Simulation summary

FeNiRhZn (space group F-43m) / DFT-r2SCAN / magnetization M 1.15 μB per atom
WGe2 (space group I4/mmm), at 600 K / DFT-r2SCAN / force from third-order IFCs as % of that from second-order IFCs at classical thermal displacements 18 / percentage contribution of four-phonon processes to the scattering of heat-carrying phonons 18 / percentage of lattice thermal conductivity from wave-like tunnelling 2
ordered Sn0.375Ge0.625 (space group P-4m2), +1.5% biaxial strain in the (110) plane, other dimensions held / HISS / density of electronic states g(E) within roughly 0.2 eV on either side of the Fermi level 0.006 states/eV per atom / elastic strain energy 5.510 meV/atom / ⟨σ_∥⟩ (tension positive) 2.096 GPa
Rb2S2 (space group Immm) / r2SCAN+rVV10 / C44 11.7 GPa / C55 2.6 GPa / C66 3.0 GPa
CdGaPS (space group R3m), europium at the cadmium position, in the growth that favours it most / r2SCAN with HSE06 band edges / E_form (E_F at midgap) 1.77 eV
LaNiSnSi (space group Cmcm) / DFT-r2SCAN / bulk modulus K 91 GPa
KTi2Br6 (space group C2/m) / r2SCAN+U+rVV10 / average Bader volume per K atom 22.1 Å^3 / average Bader volume per Ti atom 11.3 Å^3 / average Bader volume per Br atom 38.2 Å^3
Sc5Zn2Sb (space group I4/mcm) / DFT-r2SCAN / mean Bader charge on scandium atoms 1.31 e / mean Bader charge on zinc atoms -2.01 e / mean Bader charge on antimony atoms -2.22 e
SiH on HfNCl / r2SCAN+rVV10 / interlayer binding energy 8.34 meV Å⁻² / vertical distance between the layers 2.664 Å / interfacial dipole 0.037 eV
Nb3V (space group Cmcm) / DFT-r2SCAN / main component V_zz of the EFG tensor at V 1.09 ×10²¹ V/m² / quadrupole asymmetry parameter for vanadium 0.60 / absolute value of the nuclear quadrupole coupling constant of vanadium 1.37 MHz / highest nuclear quadrupole resonance frequency of vanadium 0.282 MHz
Hf2NbIn (space group P4/mmm) / DFT-r2SCAN / calculated E_g 0.00 eV
KLiPO3F·H2O (space group P21/c) / DFT-r2SCAN / elastic shear modulus 14.5 GPa / Young modulus 38.1 GPa / Poisson ratio (ν) 0.31 / density 2.29 g/cc / K 33.5 GPa / elastic anisotropy index Aᵁ 0.93
Mg2NiGa3, film, in (010) orientation,, about 8 Å thick (on the ordered crystal's own axes) / DFT-HSE06 / WF 3.91 eV
La2MnRh3As4 (space group P-4m2) / DFT-r2SCAN / absolute value of the nuclear quadrupole coupling constant of manganese 2.19 MHz / highest nuclear quadrupole resonance frequency of manganese 0.587 MHz
Mo15S19 (space group P63/m) / DFT-r2SCAN / ρ × λ (worst axis) 195 ×10⁻¹⁶ Ω m² / spin polarization P of the electric current 12 %
Im-3m Li(110) on I4/mcm TiSb2(110) / r2SCAN+rVV10 / separation work 1.81 J/m2 / closest atomic contact across the interface 2.63 Å / work function of the film minus that of the substrate -1.45 eV